According to PBEsol+DMFT, tetragonal Ca3Mo2O7 in I4/mmm, No. 139 has a Sommerfeld coefficient of 19.33 mJ/(mol K²).
According to r2SCAN, rhombohedral BaY3(BO3)4 in R32, No. 155 has a formation energy relative to the convex hull of 77 meV per atom, an atomisation energy per atom of 6.79 eV/atom, a density of states at the Fermi level of 0.46 per eV per atom, a bare Sommerfeld coefficient of 21.4 mJ/(mol K²) and a calculated density of 3.98 g/cm³.
At the r2SCAN level, Nd2Cu2O5 in Pbam shows a molar heat capacity at constant volume at 50 K of 34.2 J/(mol K), a molar heat capacity at constant volume at 100 K of 90.0 J/(mol K), a molar heat capacity at constant volume at 200 K of 156.6 J/(mol K), a molar heat capacity at constant volume at 298 K of 186.3 J/(mol K), a molar heat capacity at constant volume at 600 K of 213.3 J/(mol K) and a molar heat capacity at constant volume at 1000 K of 220.5 J/(mol K).
At the r2SCAN+U level, BaCo2V2O8 in I41/acd shows a molar heat capacity at constant volume at 50 K of 39 J/(mol K), a molar heat capacity at constant volume at 100 K of 110 J/(mol K), a molar heat capacity at constant volume at 200 K of 200 J/(mol K), a molar heat capacity at constant volume at 298 K of 246 J/(mol K), a molar heat capacity at constant volume at 600 K of 298 J/(mol K) and a molar heat capacity at constant volume at 1000 K of 313 J/(mol K).
At the r2SCAN level, hcp Sr in P63/mmc shows a lowest zone-centre optic mode frequency (negative when imaginary) of 40.98 cm-1, an average linear CTE at 300 K of 18.62 ×10⁻⁶ K⁻¹, a linear thermal expansion coefficient perpendicular to the c axis at 300 K of 19.09 ×10⁻⁶ K⁻¹, a c-axis coefficient of thermal expansion (CTE) at 300 K of 17.69 ×10⁻⁶ K⁻¹, a Grüneisen constant γ at 300 K of 0.900 and a constant-pressure heat capacity at 300 K of 26.03 J/(mol K). In the lab, Sr (Fm-3m) shows a linear thermal expansion coefficient of 22.5 10⁻⁶/K (298 K), a Grüneisen parameter of 0.9 and a heat capacity of 25.4 J/(mol K). In the lab, Sr (fcc, Fm-3m) shows a linear thermal expansion coefficient of 22.5 10⁻⁶/K (293 K) and a linear thermal expansion coefficient of 23 10⁻⁶/K (293 K).
According to PBEsol+DMFT, Co3B in I-42m has a Sommerfeld coefficient of 39.464 mJ/(mol K²). In the lab, Co3B (Pnma) shows a Sommerfeld coefficient of 21.148 mJ/(mol K²).
According to r2SCAN, Ba2CuTaO6 in Fm-3m has a molar heat capacity at constant volume at 50 K of 36 J/(mol K), a molar heat capacity at constant volume at 100 K of 96 J/(mol K), a molar heat capacity at constant volume at 200 K of 172 J/(mol K), a molar heat capacity at constant volume at 298 K of 206 J/(mol K), a molar heat capacity at constant volume at 600 K of 237 J/(mol K) and a molar heat capacity at constant volume at 1000 K of 245 J/(mol K).
According to r2SCAN+U, trigonal MnInMoF6 in P-31c, No. 163 has a molar heat capacity at constant volume at 50 K of 63.9 J/(mol K), a molar heat capacity at constant volume at 100 K of 115.2 J/(mol K), a molar heat capacity at constant volume at 200 K of 173.7 J/(mol K), a molar heat capacity at constant volume at 298 K of 197.1 J/(mol K), a molar heat capacity at constant volume at 600 K of 216.9 J/(mol K) and a molar heat capacity at constant volume at 1000 K of 221.4 J/(mol K).
At the r2SCAN level, orthorhombic BaPd5Si2 in Immm, No. 71 shows a formation energy relative to the convex hull of 4 meV per atom, an atomisation energy per atom of 4.69 eV/atom, a density of states at the Fermi level of 0.42 per eV per atom, a bare Sommerfeld coefficient of 8.00 mJ/(mol K²) and a calculated density of 8.35 g/cm³.
At the PBEsol+DMFT level, triclinic RuP3 (001) in P-1, No. 2 (18.1 Å thick) shows a Sommerfeld coefficient of 1.768 mJ/(mol K²).
At the first-order quasi-harmonic phonons in HSE06 (with r2SCAN's k-mesh correction) level, tetragonal Cu8Ge in I4/mmm, No. 139 shows an orientationally averaged CLTE at T = 300 K calculated with HSE06 of 19.2 ×10⁻⁶ K⁻¹, an average Grüneisen parameter at 300 K (HSE06) of 2.20, a HSE06-calculated thermal pressure slope α_V·K_T at 300 K of 7.08 MPa/K, a HSE06-calculated bulk modulus in the Reuss approximation at T = 300 K of 116.1 GPa, a heat capacity at constant pressure at 300 K by HSE06 of 224.1 J/(mol K) and a mean atomic volume at 300 K from the HSE06 hybrid functional with lattice vibrations included of 12.54 Å³/atom.
At the r2SCAN level, orthorhombic Ho6Co2Ga in Immm, No. 71 shows a formation energy relative to the convex hull of 16 meV per atom, a density of states at the Fermi level of 0.66 per eV per atom, a bare Sommerfeld coefficient of 14.04 mJ/(mol K²), a calculated density of 9.18 g/cm³ and a net non-4f magnetic moment of 0.00 μB per formula unit.